hexagonal Sc2PTe (No. 194); r2SCAN meta-GGA; plasma frequency: 3.33 eV; RMS Fermi velocity: 4.30 ×10⁵ m/s; ρ0λ product: 19.5 ×10⁻¹⁶ Ω m²; lowest free-carrier plasma energy: 0.91 eV; ωp,max: 4.03 eV; resistivity–mean free path product along the best axis: 13.4 ×10⁻¹⁶ Ω m²
PdCu2Zn8 (Imm2); r2SCAN meta-GGA; plasma frequency: 6.67 eV; RMS Fermi velocity: 9.51 ×10⁵ m/s; ρ0λ product: 11.2 ×10⁻¹⁶ Ω m²; lowest free-carrier plasma energy: 5.37 eV; ωp,max: 7.46 eV; resistivity–mean free path product along the best axis: 9.38 ×10⁻¹⁶ Ω m²
tetragonal BaGa4 (No. 139); r2SCAN meta-GGA; plasma frequency: 4.52 eV; RMS Fermi velocity: 8.09 ×10⁵ m/s; ρ0λ product: 21.1 ×10⁻¹⁶ Ω m²; lowest free-carrier plasma energy: 3.59 eV; ωp,max: 4.91 eV; resistivity–mean free path product along the best axis: 18.1 ×10⁻¹⁶ Ω m²
orthorhombic Sr2InGeS5 (No. 36); r2SCAN meta-GGA; plasma frequency: 2.39 eV; RMS Fermi velocity: 9.35 ×10⁵ m/s; ρ0λ product: 85.7 ×10⁻¹⁶ Ω m²; lowest free-carrier plasma energy: 0.44 eV; ωp,max: 4.08 eV; resistivity–mean free path product along the best axis: 31.1 ×10⁻¹⁶ Ω m²
LaAg2SnSi (I4mm); r2SCAN meta-GGA; plasma frequency: 4.07 eV; RMS Fermi velocity: 7.60 ×10⁵ m/s; ρ0λ product: 23.4 ×10⁻¹⁶ Ω m²; lowest free-carrier plasma energy: 3.69 eV; ωp,max: 4.25 eV; resistivity–mean free path product along the best axis: 23.2 ×10⁻¹⁶ Ω m²
hexagonal YNb6Sn6 (No. 191); r2SCAN meta-GGA; plasma frequency: 2.17 eV; RMS Fermi velocity: 4.66 ×10⁵ m/s; ρ0λ product: 51.6 ×10⁻¹⁶ Ω m²; lowest free-carrier plasma energy: 1.89 eV; ωp,max: 2.30 eV; resistivity–mean free path product along the best axis: 46.5 ×10⁻¹⁶ Ω m²
tetragonal SrRuRhGe2 (No. 119); r2SCAN meta-GGA; plasma frequency: 3.72 eV; RMS Fermi velocity: 4.96 ×10⁵ m/s; ρ0λ product: 18.1 ×10⁻¹⁶ Ω m²; lowest free-carrier plasma energy: 3.19 eV; ωp,max: 4.60 eV; resistivity–mean free path product along the best axis: 12.6 ×10⁻¹⁶ Ω m²
monoclinic CaNi2Sb2 (No. 12); r2SCAN meta-GGA; plasma frequency: 4.51 eV; RMS Fermi velocity: 5.84 ×10⁵ m/s; ρ0λ product: 14.6 ×10⁻¹⁶ Ω m²; lowest free-carrier plasma energy: 4.23 eV; ωp,max: 4.95 eV; resistivity–mean free path product along the best axis: 13.4 ×10⁻¹⁶ Ω m²
Zr2Ir2Ge (C2/c); r2SCAN meta-GGA; plasma frequency: 2.47 eV; RMS Fermi velocity: 3.07 ×10⁵ m/s; ρ0λ product: 26.5 ×10⁻¹⁶ Ω m²; lowest free-carrier plasma energy: 1.89 eV; ωp,max: 2.88 eV; resistivity–mean free path product along the best axis: 20.9 ×10⁻¹⁶ Ω m²
cubic PdAuZnAl (No. 216); r2SCAN meta-GGA; plasma frequency: 8.72 eV; RMS Fermi velocity: 12.9 ×10⁵ m/s; ρ0λ product: 8.36 ×10⁻¹⁶ Ω m²
orthorhombic Ti4Ir3Pd (No. 51); r2SCAN meta-GGA; plasma frequency: 3.19 eV; RMS Fermi velocity: 2.69 ×10⁵ m/s; ρ0λ product: 14.4 ×10⁻¹⁶ Ω m²; lowest free-carrier plasma energy: 2.72 eV; ωp,max: 3.94 eV; resistivity–mean free path product along the best axis: 9.89 ×10⁻¹⁶ Ω m²
tetragonal Sr2Cu3AuSn4 (No. 115); r2SCAN meta-GGA; plasma frequency: 5.45 eV; RMS Fermi velocity: 8.41 ×10⁵ m/s; ρ0λ product: 14.4 ×10⁻¹⁶ Ω m²; lowest free-carrier plasma energy: 4.53 eV; ωp,max: 5.85 eV; resistivity–mean free path product along the best axis: 12.4 ×10⁻¹⁶ Ω m²
monoclinic CsNiScS3 (No. 11); r2SCAN+rVV10; plasma frequency: 1.67 eV; RMS Fermi velocity: 3.27 ×10⁵ m/s; ρ0λ product: 60.5 ×10⁻¹⁶ Ω m²; lowest free-carrier plasma energy: 0.03 eV; ωp,max: 2.72 eV; resistivity–mean free path product along the best axis: 24.1 ×10⁻¹⁶ Ω m²
cubic Ta3Zn3N (No. 227); r2SCAN meta-GGA; plasma frequency: 2.16 eV; RMS Fermi velocity: 2.02 ×10⁵ m/s; ρ0λ product: 23.9 ×10⁻¹⁶ Ω m²
hexagonal Tb3Mn3Ga2Si (No. 189); r2SCAN meta-GGA; plasma frequency: 1.66 eV; RMS Fermi velocity: 2.06 ×10⁵ m/s; ρ0λ product: 43.8 ×10⁻¹⁶ Ω m²; lowest free-carrier plasma energy: 0.87 eV; ωp,max: 2.59 eV; resistivity–mean free path product along the best axis: 20.0 ×10⁻¹⁶ Ω m²
Heusler Co2TiAl (Fm-3m); r2SCAN meta-GGA; plasma frequency: 3.93 eV; RMS Fermi velocity: 5.48 ×10⁵ m/s; ρ0λ product: 17.6 ×10⁻¹⁶ Ω m²
orthorhombic Sc4PtGa3 (No. 25); r2SCAN meta-GGA; plasma frequency: 3.06 eV; RMS Fermi velocity: 3.47 ×10⁵ m/s; ρ0λ product: 20.0 ×10⁻¹⁶ Ω m²; lowest free-carrier plasma energy: 1.62 eV; ωp,max: 4.56 eV; resistivity–mean free path product along the best axis: 9.85 ×10⁻¹⁶ Ω m²
tetragonal LiPd2Tl (No. 139); r2SCAN meta-GGA; plasma frequency: 6.58 eV; RMS Fermi velocity: 10.7 ×10⁵ m/s; ρ0λ product: 12.3 ×10⁻¹⁶ Ω m²; lowest free-carrier plasma energy: 5.48 eV; ωp,max: 8.37 eV; resistivity–mean free path product along the best axis: 7.77 ×10⁻¹⁶ Ω m²
monoclinic Ni13In9 (No. 12); r2SCAN meta-GGA; plasma frequency: 3.11 eV; RMS Fermi velocity: 3.14 ×10⁵ m/s; ρ0λ product: 17.3 ×10⁻¹⁶ Ω m²; lowest free-carrier plasma energy: 2.51 eV; ωp,max: 3.51 eV; resistivity–mean free path product along the best axis: 13.9 ×10⁻¹⁶ Ω m²
tetragonal La2AgSi2 (No. 127); r2SCAN meta-GGA; plasma frequency: 3.21 eV; RMS Fermi velocity: 4.04 ×10⁵ m/s; ρ0λ product: 20.7 ×10⁻¹⁶ Ω m²; lowest free-carrier plasma energy: 2.23 eV; ωp,max: 3.60 eV; resistivity–mean free path product along the best axis: 17.6 ×10⁻¹⁶ Ω m²
tetragonal Fe5Co3 (No. 123); r2SCAN meta-GGA; plasma frequency: 6.16 eV; RMS Fermi velocity: 7.90 ×10⁵ m/s; ρ0λ product: 12.8 ×10⁻¹⁶ Ω m²; lowest free-carrier plasma energy: 6.13 eV; ωp,max: 6.22 eV; resistivity–mean free path product along the best axis: 11.5 ×10⁻¹⁶ Ω m²
tetragonal Zr5SbAs2 (No. 140); r2SCAN meta-GGA; plasma frequency: 2.09 eV; RMS Fermi velocity: 2.92 ×10⁵ m/s; ρ0λ product: 35.7 ×10⁻¹⁶ Ω m²; lowest free-carrier plasma energy: 1.88 eV; ωp,max: 2.45 eV; resistivity–mean free path product along the best axis: 26.6 ×10⁻¹⁶ Ω m²
ZrRh5Ga4 (P4/mmm); r2SCAN meta-GGA; plasma frequency: 4.16 eV; RMS Fermi velocity: 5.23 ×10⁵ m/s; ρ0λ product: 17.5 ×10⁻¹⁶ Ω m²; lowest free-carrier plasma energy: 3.64 eV; ωp,max: 4.40 eV; resistivity–mean free path product along the best axis: 14.9 ×10⁻¹⁶ Ω m²
hexagonal Sc3Ag4Ge2 (No. 189); r2SCAN meta-GGA; plasma frequency: 3.75 eV; RMS Fermi velocity: 5.21 ×10⁵ m/s; ρ0λ product: 18.8 ×10⁻¹⁶ Ω m²; lowest free-carrier plasma energy: 3.30 eV; ωp,max: 4.52 eV; resistivity–mean free path product along the best axis: 11.8 ×10⁻¹⁶ Ω m²